{"compound": "CaMo(PO₄)₂", "space_group": "C2/m", "method": "r2SCAN+U", "electrons per atom (filled shells, Mo 4d)": 3.7, "band centre from the valence band top (filled shells, Mo 4d) [eV]": -3.88, "electrons per atom (filled shells, P 3p)": 1.0, "band centre from the valence band top (filled shells, P 3p) [eV]": -6.06, "electrons per atom (filled shells, O 2p)": 5.0, "band centre from the valence band top (filled shells, O 2p) [eV]": -3.90}
{"compound": "Pt₆CuSn", "space_group": "P4/mmm", "method": "DFT (r2SCAN)", "electrons per atom (filled shells, Pt 5d)": 9.0, "band centre from the Fermi level (filled shells, Pt 5d) [eV]": -3.36, "electrons per atom (filled shells, Cu 3d)": 9.7, "band centre from the Fermi level (filled shells, Cu 3d) [eV]": -2.10, "electrons per atom (filled shells, Sn 5s)": 1.4, "band centre from the Fermi level (filled shells, Sn 5s) [eV]": -8.28}
{"compound": "Y₃Co₆Ge₅", "space_group": "Pmmn", "method": "DFT (r2SCAN)", "electrons per atom (filled shells, Ge 4p)": 3.1, "band centre from the Fermi level (filled shells, Ge 4p) [eV]": -3.34}
{"compound": "BaZnP", "space_group": "C2/m", "method": "r2SCAN+rVV10", "electrons per atom (filled shells, Ba 5p)": 6.0, "band centre from the Fermi level (filled shells, Ba 5p) [eV]": -13.86, "electrons per atom (filled shells, Zn 3d)": 10, "band centre from the Fermi level (filled shells, Zn 3d) [eV]": -7.67, "electrons per atom (filled shells, P 3p)": 4.9, "band centre from the Fermi level (filled shells, P 3p) [eV]": -2.46}
{"compound": "CsRb2VSe4", "space_group": "I-42m", "method": "r2SCAN+rVV10", "electrons per atom (filled shells, Se 4p)": 4.8, "band centre from the valence band top (filled shells, Se 4p) [eV]": -1.36}
{"compound": "LaMg₅Ir₂", "space_group": "Immm", "method": "DFT (r2SCAN)", "electrons per atom (filled shells, La 5d)": 2.4, "band centre from the Fermi level (filled shells, La 5d) [eV]": -2.23, "electrons per atom (filled shells, La 4f)": 0.2, "band centre from the Fermi level (filled shells, La 4f) [eV]": -1.63, "electrons per atom (filled shells, Ir 5d)": 8.7, "band centre from the Fermi level (filled shells, Ir 5d) [eV]": -2.34}
{"compound": "CsK₂CuF₆", "space_group": "P2₁/c", "method": "DFT (r2SCAN)", "electrons per atom (filled shells, F 2p)": 5.7, "band centre from the valence band top (filled shells, F 2p) [eV]": -1.59}
{"compound": "Dy₂OSeF₂", "space_group": "P6₃/m", "method": "DFT (r2SCAN)", "electrons per atom (filled shells, Dy 5d)": 1.3, "band centre from the valence band top (filled shells, Dy 5d) [eV]": -3.95, "electrons per atom (filled shells, O 2p)": 4.9, "band centre from the valence band top (filled shells, O 2p) [eV]": -2.98, "electrons per atom (filled shells, Se 4p)": 4.7, "band centre from the valence band top (filled shells, Se 4p) [eV]": -1.33}
{"compound": "Sr6AsP2I3", "space_group": "C2/m", "method": "r2SCAN+rVV10", "electrons per atom (filled shells, As 4s)": 1.8, "band centre from the valence band top (filled shells, As 4s) [eV]": -8.60, "electrons per atom (filled shells, As 4p)": 5.0, "band centre from the valence band top (filled shells, As 4p) [eV]": -0.44, "electrons per atom (filled shells, P 3p)": 5.0, "band centre from the valence band top (filled shells, P 3p) [eV]": -0.56}
{"compound": "Hf4Ni3Al16", "space_group": "P4/mmm", "method": "DFT (r2SCAN)", "electrons per atom (filled shells, Hf 5d)": 3.4, "band centre from the Fermi level (filled shells, Hf 5d) [eV]": -2.97, "electrons per atom (filled shells, Ni 3d)": 9.0, "band centre from the Fermi level (filled shells, Ni 3d) [eV]": -3.08, "electrons per atom (filled shells, Al 3p)": 2.2, "band centre from the Fermi level (filled shells, Al 3p) [eV]": -4.26}
{"compound": "FeRh₄Zn₂Ga", "space_group": "P4/mmm", "method": "DFT (r2SCAN)", "electrons per atom (filled shells, Ga 4s)": 1.2, "band centre from the Fermi level (filled shells, Ga 4s) [eV]": -7.31, "electrons per atom (filled shells, Ga 4p)": 2.4, "band centre from the Fermi level (filled shells, Ga 4p) [eV]": -3.95}
{"compound": "Cs₂LiScBr₆", "space_group": "R3̄m", "method": "r2SCAN+rVV10", "electrons per atom (filled shells, Cs 5p)": 6.0, "band centre from the valence band top (filled shells, Cs 5p) [eV]": -6.54, "electrons per atom (filled shells, Sc 3d)": 1.6, "electrons per atom (filled shells, Br 4p)": 5.6, "band centre from the valence band top (filled shells, Br 4p) [eV]": -1.35}
{"compound": "RbSm₂Ag₃Se₅", "space_group": "Cmcm", "method": "r2SCAN+rVV10", "electrons per atom (filled shells, Rb 4p)": 6.0, "band centre from the valence band top (filled shells, Rb 4p) [eV]": -10.88, "electrons per atom (filled shells, Ag 4d)": 9.8, "band centre from the valence band top (filled shells, Ag 4d) [eV]": -3.88, "electrons per atom (filled shells, Sm 5d)": 1.9, "electrons per atom (filled shells, Se 4p)": 4.8}
{"compound": "SbI₃Cl₈", "space_group": "P1̄", "method": "r2SCAN+rVV10", "electrons per atom (filled shells, Sb 5s)": 1.3, "band centre from the valence band top (filled shells, Sb 5s) [eV]": -11.10, "electrons per atom (filled shells, Sb 5p)": 2.2, "electrons per atom (filled shells, I 5p)": 4.6, "band centre from the valence band top (filled shells, I 5p) [eV]": -2.24, "electrons per atom (filled shells, Cl 3p)": 5.3}
{"compound": "AlTi4N2S", "space_group": "P-6m2", "method": "DFT (r2SCAN)", "electrons per atom (filled shells, S 3p)": 4.6, "band centre from the Fermi level (filled shells, S 3p) [eV]": -5.70}
{"compound": "Ti6CoPd5", "space_group": "C2/m", "method": "DFT (r2SCAN)", "electrons per atom (filled shells, Ti 3d)": 2.8, "band centre from the Fermi level (filled shells, Ti 3d) [eV]": -1.94, "electrons per atom (filled shells, Co 3d)": 7.8, "band centre from the Fermi level (filled shells, Co 3d) [eV]": -2.42, "electrons per atom (filled shells, Pd 4d)": 9.2, "band centre from the Fermi level (filled shells, Pd 4d) [eV]": -3.96}
{"compound": "Eu₂GeMoO₈", "space_group": "I4̄", "method": "DFT (r2SCAN)", "electrons per atom (filled shells, Eu 5d)": 1.1, "band centre from the valence band top (filled shells, Eu 5d) [eV]": -3.23, "electrons per atom (filled shells, Eu 4f)": 6.2, "band centre from the valence band top (filled shells, Eu 4f) [eV]": -1.00, "electrons per atom (filled shells, Ge 4s)": 0.6, "band centre from the valence band top (filled shells, Ge 4s) [eV]": -6.45}
{"compound": "LaCo₂Al₁₀", "space_group": "Cmcm", "method": "DFT (r2SCAN)", "electrons per atom (filled shells, La 5d)": 2.7, "band centre from the Fermi level (filled shells, La 5d) [eV]": -3.10, "electrons per atom (filled shells, La 4f)": 0.2, "band centre from the Fermi level (filled shells, La 4f) [eV]": -1.85, "electrons per atom (filled shells, Co 3d)": 8.1, "band centre from the Fermi level (filled shells, Co 3d) [eV]": -2.09}
{"compound": "CaInGa₆", "space_group": "Pmm2", "method": "DFT (r2SCAN)", "electrons per atom (filled shells, In 5s)": 1.4, "band centre from the Fermi level (filled shells, In 5s) [eV]": -4.26, "electrons per atom (filled shells, In 5p)": 1.6, "band centre from the Fermi level (filled shells, In 5p) [eV]": -3.32, "electrons per atom (filled shells, Ga 4s)": 1.1, "band centre from the Fermi level (filled shells, Ga 4s) [eV]": -6.00}
{"compound": "LaCuSnSeS2", "space_group": "Cmcm", "method": "DFT (r2SCAN)", "electrons per atom (filled shells, La 5d)": 1.8, "electrons per atom (filled shells, La 4f)": 0.2, "band centre from the valence band top (filled shells, La 4f) [eV]": -1.58, "electrons per atom (filled shells, Cu 3d)": 9.7, "band centre from the valence band top (filled shells, Cu 3d) [eV]": -1.98, "electrons per atom (filled shells, Sn 5s)": 1.9}
{"compound": "Zr₄C₂Bi", "space_group": "R3̄m", "method": "DFT (r2SCAN)", "electrons per atom (filled shells, Bi 6p)": 3.5, "band centre from the Fermi level (filled shells, Bi 6p) [eV]": -3.66}
{"compound": "SrInGe", "space_group": "P6₃/mmc", "method": "DFT (r2SCAN)", "electrons per atom (filled shells, In 5s)": 1.2, "band centre from the Fermi level (filled shells, In 5s) [eV]": -6.14, "electrons per atom (filled shells, In 5p)": 2.3, "band centre from the Fermi level (filled shells, In 5p) [eV]": -3.09, "electrons per atom (filled shells, Ge 4s)": 1.4, "band centre from the Fermi level (filled shells, Ge 4s) [eV]": -8.67}
{"compound": "NbSbF₁₀", "space_group": "P1̄", "method": "r2SCAN+rVV10", "electrons per atom (filled shells, F 2p)": 5.5, "band centre from the valence band top (filled shells, F 2p) [eV]": -1.67}
{"compound": "Y₂MgCoO₆", "space_group": "P2₁/c", "method": "r2SCAN+U", "electrons per atom (filled shells, Y 4d)": 1.2, "band centre from the valence band top (filled shells, Y 4d) [eV]": -2.58, "electrons per atom (filled shells, Co 3d)": 6.9, "band centre from the valence band top (filled shells, Co 3d) [eV]": -3.32, "electrons per atom (filled shells, O 2p)": 5.0, "band centre from the valence band top (filled shells, O 2p) [eV]": -2.08}